Calculated properties

PET-OMAD-S (machine-learned potential) run on Ga₃Os [P4₂/mnm, no. 136] finished: volume of the unit cell = 282.6 Å³, number of formula units Z = 4
PET-OMAD-S (machine-learned potential) run on LaBaTeS [C2/m, no. 12] finished: unit cell volume = 506.0 Å³, number of formula units Z = 4
GGA-PBEsol run on wurtzite CdTe [P63mc] finished: cell volume = 136.9 Å³, number of formula units Z = 2
r²SCAN run on RuAc₂O₆ [P2₁/c, no. 14] finished: conventional cell volume = 281.5 Å³, number of atoms in the cell = 18